r²SCAN with HSE06 band edges predicts that Mg substituting for Ga in Rh2O3(II)-type Ga₂O₃ (remark: further charges may be stable) has a zero phonon line (electron capture at charge 0) of 3.12 eV, a relaxation energy (electron capture at charge 0) of 1.37 eV, a mean phonon energy (electron capture at charge 0) of 54 meV, a lower bound on the Huang Rhys factor (electron capture at charge 0) of 25.3, a classical barrier to nonradiative capture (electron capture at charge 0) of 0.56 eV and an emission peak if radiative (electron capture at charge 0) of 1.76 eV.
r²SCAN with HSE06 band edges predicts that a native N interstitial in o-Zr₃N₄ (remark: further charges may be stable) has a zero phonon line (electron capture at charge 0) of 1.20 eV, a relaxation energy (electron capture at charge 0) of 0.52 eV, a mean phonon energy (electron capture at charge 0) of 68 meV, a lower bound on the Huang Rhys factor (electron capture at charge 0) of 7.6, a classical barrier to nonradiative capture (electron capture at charge 0) of 0.22 eV and an emission peak if radiative (electron capture at charge 0) of 0.68 eV.
r²SCAN with HSE06 band edges predicts that N substituting for O in AgK₂Sb₃O₉ (No. 201) (24h position, fractional coordinates 0.04, 0.09, 0.75) has a zero phonon line (hole capture at charge -1) of 1.95 eV.
r²SCAN+rVV10 with HSE06 band edges predicts that interstitial Pt in zinc-blende InP (F-43m) (remark: further charges may be stable) has a zero phonon line (electron capture at charge +1) of 0.96 eV, a relaxation energy (electron capture at charge +1) of 0.17 eV, a mean phonon energy (electron capture at charge +1) of 26 meV, a lower bound on the Huang Rhys factor (electron capture at charge +1) of 6.6, a classical barrier to nonradiative capture (electron capture at charge +1) of 0.88 eV and an emission peak if radiative (electron capture at charge +1) of 0.78 eV.